DFT results

* B4NP2Sb [P3m1]: PBEsol formation energy 0.13 eV atom⁻¹
* perovskite YGaO3 [Pnma]: r2SCAN avg. Bader charge (Y) 2.25 e, avg. Bader charge (Ga) 1.99 e, avg. Bader charge (O) -1.41 e
* Zn<sub>4</sub>NbZr [F-43m, #216]: r2SCAN ε<sub>2</sub> at 3 eV excluding the intraband (Drude) term 16, ε<sub>2</sub> at 5 eV excluding the intraband (Drude) term 8.2
* Sr2PdP3 [P21/c]: r2SCAN free-carrier plasma frequency 1.72 eV, rms Fermi velocity ⟨v_F²⟩^(1/2) 2.38 ×10⁵ m/s, product of electrical resistivity ρ and carrier mean free path λ 44.3 ×10⁻¹⁶ Ω m², min. plasma freq. 1.09 eV, plasma frequency along the direction where it is highest 2.33 eV, product of resistivity and electron mean free path along the most favourable axis 27.3 ×10⁻¹⁶ Ω m²
* Rh<sub>2</sub>MnLa<sub>2</sub> [Immm, #71]: r2SCAN with spin–orbit coupling orbital moment of Rh for c-axis magnetisation 0.001 μ_B
* ErHo<sub>2</sub>Li<sub>3</sub>Se<sub>6</sub> [C2/m, #12]: r2SCAN effective electron mass in the b direction 0.40 m₀, electron effective mass along [100] 0.40 m₀, effective mass of electrons along the ab-plane normal 0.55 m₀
* Y<sub>3</sub>LaS<sub>4</sub> [Cmmm, #65]: r2SCAN (remark: metallic, and in good metals electrons carry most of the heat) B/G 2.13, v<sub>l</sub> 5.57 km s⁻¹, shear sound velocity 3.00 km s⁻¹, Debye sound velocity v<sub>D</sub> 3.35 km s⁻¹, Θ<sub>D</sub> 354 K, minimum lattice thermal conductivity 0.81 W m⁻¹ K⁻¹
* Ga<sub>3</sub>Ho [P6<sub>3</sub>/mmc, #194]: r2SCAN number of 5d electrons per holmium atom in filled states 2.5, mean energy of the filled holmium 5d states measured from the Fermi level -2.75 eV, number of 4s electrons per gallium atom in filled states 1.1, mean energy of the filled gallium 4s states measured from the Fermi level -6.24 eV, number of 4p electrons per gallium atom in filled states 2.0, mean energy of the filled gallium 4p states measured from the Fermi level -3.47 eV